{"compound": "monoclinic Sb2Te3", "space_group": "C2/m", "method": "PET-OMat-S+D3(BJ) (machine-learned potential)", "volume of the unit cell (Z = 4) [Å³]": 622.7}